compound, symmetry, functional, remark, CBM effective mass [m0]
monoclinic Rb3TaCO8, Cm, DFT-r2SCAN, doubtful, 2.27